Crystal & Space group & Method & Remark & Magnetic moment [μB per formula unit] \\
\hline
Nb$_{6}$Li$_{3}$O$_{11}$ & P$\bar{3}$m1 & r2SCAN & the magnetic order is undecided & 3.0 \\
ditungsten boride & I4/mcm & r2SCAN & - & 0.00 \\
FeCs$_{3}$O$_{4}$ & Fmm2 & r²SCAN+U & - & 0.00 \\
Ga$_{2}$Co$_{2}$S$_{5}$ & P6$_{3}$/mmc & MS-B86bl & another spin order may be lower & 2.00 \\
Sn$_{2}$Pd$_{3}$La$_{3}$ & Cmcm & r2SCAN & the magnetic order is undecided & 0.63 \\
Hf2O & P-31m & r²SCAN+rVV10 & - & 0.00 \\
rutile titanium dioxide & P4$_{2}$/mnm & r²SCAN+rVV10 & - & 0.00 \\
CrNbHfN$_{3}$ & C2 & HSE12s & another spin order may be lower & 2.51 \\
SnPbCs$_{2}$I$_{6}$ & R3 & HSE06 & - & 0.00 \\
Ba2YbTaO6 & Fm-3m & r2SCAN & the magnetic order is undecided & 1.0 \\
MoNb$_{5}$C$_{6}$ & Cmcm & r2SCAN & - & 0.00 \\
AlNiO$_{3}$ & R$\bar{3}$ & r2SCAN & another spin order may be lower & 1.0 \\